Crystal & Space group & Theory & Result \\
\hline
orthorhombic AlGa$_{2}$InP$_{4}$ & Pmm2 & DFT (r2SCAN) & unit cell volume 172.9 Å³; number of atoms in the cell 8; volume per atom 21.61 Å³ \\
trigonal CoTeBr & P3m1 & rev-vdW-DF2 & unit cell volume (Z = 1) 69.39 Å³ \\
monoclinic AgInP$_{2}$O$_{6}$ & C2 & PBE+D3(BJ) & unit cell volume 262.3 Å³; number of formula units Z 2; volume per atom 13.12 Å³ \\
rhombohedral InHgPSe & R3m & r2SCAN+rVV10 & unit cell volume (hexagonal axes, Z = 3) 323.8 Å³; volume per atom 26.98 Å³ \\
trigonal GaSc$_{2}$N$_{3}$ & P$\bar{3}$m1 & DFT-PBEsol & unit cell volume (6 atoms) 63.58 Å³ \\
orthorhombic ScCs$_{2}$Te$_{3}$ & Cmcm & r2SCAN+rVV10 & unit cell volume 1028 Å³; number of formula units Z 4 \\
hexagonal Re$_{4}$P & P6$_{3}$/mmc & DFT-PBE & unit cell volume 144.3 Å³; number of atoms in the cell 10 \\
monoclinic Cd$_{2}$ZnMgO$_{4}$ & Pm & WC & unit cell volume 112.2 Å³; number of formula units Z 1; volume per atom 14.02 Å³ \\
Fe4VSe5 & P21/m & r2SCAN+rVV10 & unit cell volume (Z = 4) 812.8 Å³ \\
cubic CdPd$_{7}$ & Fm$\bar{3}$m & hybrid DFT (HSE06) & unit cell volume (32 atoms) 492.6 Å³ \\
hexagonal ZnPdLa & P$\bar{6}$2m & DFT (r2SCAN) & unit cell volume (9 atoms) 196.1 Å³; volume per atom 21.79 Å³ \\
GdTb(PO4)2 & I-4m2 & DFT (r2SCAN) & unit cell volume (Z = 2) 293.8 Å³ \\
monoclinic VTiTa$_{4}$O$_{12}$ & Cm & MACE-MPA-0 (machine-learned potential) & unit cell volume (36 atoms) 426.8 Å³; volume per atom 11.86 Å³ \\
cubic Cs$_{2}$SiF$_{6}$ & Fm$\bar{3}$m & DFT (r2SCAN) & unit cell volume 696.8 Å³; number of atoms in the cell 36 \\
orthorhombic Sn$_{4}$CuAg$_{11}$ & Fmm2 & DFT (r2SCAN) & unit cell volume (64 atoms) 1181 Å³ \\
hexagonal PtCo$_{2}$S$_{3}$ & P6$_{3}$/mcm & r2SCAN+rVV10 & unit cell volume 172.1 Å³; number of formula units Z 2 \\
Rb2AgBiCl6 & Fm-3m & DFT-PBEsol & unit cell volume (40 atoms) 1198 Å³ \\
monoclinic MnLiF$_{3}$ & Pc & r2SCAN+U & unit cell volume 449.6 Å³; number of formula units Z 8 \\
orthorhombic SnHgSe & Cmme & SCAN+rVV10 & unit cell volume 320.9 Å³; number of atoms in the cell 12 \\
tetragonal BSi$_{2}$As & I$\bar{4}$2d & hybrid DFT (HSE06) & unit cell volume (Z = 4) 258.4 Å³ \\
orthorhombic Mn$_{2}$O$_{3}$ & Immm & DFT (r2SCAN) & unit cell volume 105.8 Å³; number of formula units Z 2; volume per atom 10.58 Å³ \\
orthorhombic VTaSi$_{4}$ & C222 & DFT (r2SCAN) & unit cell volume 486.7 Å³; number of formula units Z 6 \\
tetragonal MgAu$_{2}$Sr$_{2}$O$_{2}$Se$_{2}$ & I4/mmm & MACE-MPA-0+D3(BJ) (machine-learned potential) & unit cell volume 316.3 Å³; number of formula units Z 2 \\
tetragonal Ni$_{4}$Co$_{4}$As$_{3}$P & I4mm & MACE-MPA-0 (machine-learned potential) & unit cell volume 292.6 Å³; number of formula units Z 2 \\
tetragonal Be$_{4}$ThLaB$_{4}$ & P4/mmm & DFT (r2SCAN) & unit cell volume (10 atoms) 118.7 Å³; volume per atom 11.87 Å³ \\
TiCuNi2 & R3m & PET-OMat-S (machine-learned potential) & unit cell volume (hexagonal axes, 12 atoms) 148.2 Å³ \\
monoclinic Co$_{3}$Ni$_{2}$O$_{8}$ & C2/m & DFT (r2SCAN) & unit cell volume 239.7 Å³; number of formula units Z 2 \\
tetragonal Rb$_{2}$MoOBr$_{5}$ & I4mm, tetragonal & hybrid DFT (HSE06) & unit cell volume 602.1 Å³; number of formula units Z 2; volume per atom 33.45 Å³ \\
cubic PbIrNaH$_{6}$ & F$\bar{4}$3m & DFT (r2SCAN) & unit cell volume 410.0 Å³; number of formula units Z 4 \\
orthorhombic PdCs$_{2}$Se$_{2}$ & Immm & mBEEF & unit cell volume 338.1 Å³; number of atoms in the cell 10 \\
hexagonal Co$_{2}$B$_{3}$ & P6$_{3}$/mmc & hybrid DFT (HSE06) & unit cell volume (Z = 2) 77.56 Å³; volume per atom 7.756 Å³ \\
cubic InSc$_{3}$N$_{4}$ & Pm$\bar{3}$m & DFT-PBEsol & unit cell volume 92.13 Å³; number of formula units Z 1 \\